Calculated properties

At the r2SCAN+rVV10 level, SeSn$_3$Te$_2$ (space group P$\bar{3}$m1) shows an E above hull of 19 meV atom⁻¹, an energy of cohesion of 3.35 eV per atom, a N(E$_F$) of 0.005 per eV per atom, a Sommerfeld constant without mass enhancement of 0.078 mJ/(mol K²), a D$_{calc}$ of 6.39 g/cm3 and an energy of formation including the spin-orbit interaction of -0.317 eV per atom.
At the r²SCAN level, B$_2$Fe$_5$MoTi$_2$ (space group P4/mbm) shows an E above hull of 192 meV atom⁻¹, an energy of cohesion of 5.29 eV per atom, a N(E$_F$) of 0.09 per eV per atom, a Sommerfeld constant without mass enhancement of 2.1 mJ/(mol K²) and a D$_{calc}$ of 7.66 g/cm3.